Computed values

Within DFT (r2SCAN), CaMgGe2O6 (C2/c) is found to have a mean on-site interatomic force constant (IFC) for Ca of 123 N/m, a mean on-site interatomic force constant (IFC) for Mg of 163 N/m, a mean on-site interatomic force constant (IFC) for Ge of 592 N/m and a mean on-site interatomic force constant (IFC) for O of 263 N/m.

Within r2SCAN+rVV10 with HSE06 band edges, N_Se in monoclinic AgMg2InSe4 (Cm) (Wyckoff position 2a (0.19, 0, 0.2)) is found to have a number of unpaired electrons (q = 0) of 1 and a number of unpaired electrons (q = -1) of 0.00.

monoclinic ordered CaGe0.5Si0.5 (P21/m) was studied in DFT (r2SCAN), where its mean atoms-in-molecules (AIM) basin volume for Ca equals 15.1 Å^3, its mean atoms-in-molecules (AIM) basin volume for Ge equals 33.6 Å^3 and its mean atoms-in-molecules (AIM) basin volume for Si equals 32.8 Å^3.

orthorhombic ZrTaPd4 (Cmmm) was studied in DFT (r2SCAN), where its lightness in the CIE L*a*b* color space equals 72, its a* value equals -2, its CIE b* equals -3 and its CIELAB chroma equals 4.

Within r2SCAN+rVV10, triclinic C8H11NO3S2 (P-1) is found to have a hole effective mass mh* at 2° from [100] of 1.2 m₀ and a hole effective mass at 22° from the b axis of 7.9 m₀.

hexagonal NiAu2Pb6 (P-62m) was studied in DFT (r2SCAN), where its total magnetic moment per atom equals 0.00 μB/atom.

rorisite (CaClF) (P4/nmm) was studied in DFT (r2SCAN), where its dE_g/dP equals -0.7 meV/GPa, its theoretical V(dE_g/dV) equals 0.04 eV, its theoretical derivative of the smallest direct gap with respect to ln V equals 0.06 eV and its inverse volume compressibility equals 53.8 GPa.

Within DFT (r2SCAN), ScFe3Ge2 (P6/mmm) is found to have a wavelength of the reflectance dip of 400 nm and a minimum reflectance of the dip of 43 %.

Within r2SCAN shifted to the HSE06 gap, orthorhombic SrGa2S4 (Cccm) is found to have an E_onset (direct absorption, α = 1/μm) of 4.63 eV, a theoretical E_onset − Eg of 0.77 eV, an E_onset (direct absorption, α = 10/μm) of 4.81 eV, an α at 589 nm (direct transitions only) of 0.00 per μm and a photovoltaic efficiency limit of a 0.5 μm film from direct optical transitions of 0.0 %.

Within r2SCAN+U, triclinic Mg2Cr2O7 (P-1) is found to have an elastic constant C45 of -4.5 GPa, an elastic constant C46 of -5.8 GPa and an elastic constant C56 of 6.8 GPa.

hexagonal La3HfSb5 (P63/mcm) was studied in r2SCAN+rVV10, where its 5d orbital population per La atom (occupied states) equals 2.1, its 4f orbital population per La atom (occupied states) equals 0.2, its occupied La 4f band centre relative to EF equals -1.44 eV, its 5d orbital population per Hf atom (occupied states) equals 3.0, its occupied Hf 5d band centre relative to EF equals -2.48 eV and its 5s orbital population per Sb atom (occupied states) equals 1.5.

triclinic LaNiO2(O2) (P-1) was studied in r2SCAN+U, where its u_rms(La) along a at 298 K equals 0.073 Å, its RMS atomic displacement (La, b axis, 298 K) equals 0.082 Å, its u_rms,∥c(La, 298 K) equals 0.082 Å, its u_rms(Ni) along a at 298 K equals 0.088 Å, its RMS atomic displacement (Ni, b axis, 298 K) equals 0.089 Å and its u_rms,∥c(Ni, 298 K) equals 0.071 Å.

MoCo2Al (Fm-3m) was studied in DFT-LDA (remark: doubtful), where its ΔHf equals -0.22 eV atom⁻¹.

Within DFT (r2SCAN), Au5AgGa (P4/mmm) is found to have an electrical resistivity at 300 K of 7.6 μΩ·cm.

monoclinic Er2Mo3Si4 (P21/c) was studied in DFT (r2SCAN), where its elastic constant C44 equals 105 GPa, its elastic constant C55 equals 103 GPa, its elastic constant C66 equals 127 GPa, its elastic constant C15 equals 0.1 GPa, its elastic constant C25 equals -10.4 GPa and its elastic constant C35 equals 6.9 GPa.

A dilute Ta impurity in hexagonal CrNb4S8 (P63/mmc) was studied in DFT (r2SCAN) (remark: it replaces Nb; with a chemical potential of -3.39 eV for the replaced atom), where its solution energy relative to the elemental solute equals -3.29 eV.

Ni6ZnP (R-3m) was studied in DFT (r2SCAN), where its total magnetic moment per atom equals 0.00 μB/atom.

cubic Co5MnSe8 (F-43m) was studied in DFT (r2SCAN), where its effective valence band density of states (300 K) equals 3.1e+20 cm^-3, its energy offset ΔE to the next same-spin valence band equals 0.00 eV and its ΔE to VB top of opposite spin equals 0.20 eV.

hexagonal PF5 (P63/mmc) was studied in rev-vdW-DF2, where its lattice energy equals 32.8 kJ/mol.

Within hybrid DFT (HSE06), rhombohedral Ti3RuSe6 (R-3) is found to have a theoretical band gap Eg of 0.16 eV.

monoclinic BaCa2I2Br4 (C2) was studied in DFT (PBEsol), where its ΔHf equals -2.11 eV atom⁻¹.

Within hybrid DFT (HSE06), tetragonal ordered Hf0.5Ti1.5Ge (I4mm) is found to have a frequency of the lowest Γ-point optical mode (negative values denote imaginary frequencies) of 106.4 cm⁻¹.

Y2GaSn (Amm2) was studied in DFT (r2SCAN), where its imaginary part of the interband dielectric function at 0.5 eV equals 27, its imaginary part of the interband dielectric function at 0.75 eV equals 23, its imaginary part of the interband dielectric function at 1 eV equals 16, its imaginary part of the interband dielectric function at 1.25 eV equals 12, its imaginary part of the interband dielectric function at 1.5 eV equals 13 and its imaginary part of the interband dielectric function at 2 eV equals 13.

orthorhombic CaRh2O4 (Pnma) was studied in DFT (r2SCAN), where its one-dimensional r.m.s. amplitude of vibration of calcium atoms at 0 K equals 0.045 Å, its one-dimensional r.m.s. amplitude of vibration of rhodium atoms at 0 K equals 0.029 Å and its one-dimensional r.m.s. amplitude of vibration of oxygen atoms at 0 K equals 0.051 Å.